r2SCAN run on ScHfIn6 in P4/mmm finished: cell volume = 179.1 Å³, number of formula units Z = 1, volume per atom = 22.39 Å³
PBEsol run on niobium diphosphide (NbP2) in P-1 finished: unit cell volume = 93.59 Å³, number of formula units Z = 2
PBEsol run on InAu2Bi in Amm2 finished: unit cell volume = 178.4 Å³, number of atoms in the cell = 8, volume per atom = 22.30 Å³
HISS run on D022-MgAl3 finished: unit cell volume (8 atoms) = 140.1 Å³
r2SCAN+U run on iron(III) fluoride (FeF3) in P21 finished: unit cell volume (16 atoms) = 196.2 Å³
PBEsol run on SnSi2O6 in C222 finished: volume of the conventional unit cell (Z = 2) = 294.2 Å³, volume per atom = 16.35 Å³
r2SCAN run on Hf2NbCo9 in R-3m finished: unit-cell volume (hexagonal axes, Z = 3) = 441.8 Å³
r2SCAN run on KAg7Cd4Ge4S16 in P1 finished: unit-cell volume (32 atoms) = 753.0 Å³, volume per atom = 23.53 Å³
PBEsol run on cubic diamond (carbon) finished: volume of the unit cell = 45.07 Å³, number of atoms in the cell = 8
SevenNet-l3i5 (machine-learned potential) run on Ti3IrPdIn3 in P-6 finished: unit cell volume = 147.9 Å³, number of formula units Z = 1
PBE run on CaCl2-type CaBr2 in Pnnm finished: unit cell volume = 201.8 Å³, number of formula units Z = 2
r2SCAN run on TaCo2Os in P4/mmm finished: volume of the conventional unit cell (4 atoms) = 53.00 Å³, volume per atom = 13.25 Å³